{"compound": "rhombohedral Sr2FeAgO6", "space_group": "R-3, no. 148", "method": "GGA-PBEsol", "remark": "doubtful: the cell is unstable against strain in DFT", "second-order elastic constant C11 [GPa]": 28.77, "second-order elastic constant C12 [GPa]": 297.6, "second-order elastic constant C13 [GPa]": 97.74, "second-order elastic constant C33 [GPa]": 214.6, "second-order elastic constant C44 [GPa]": -146.0}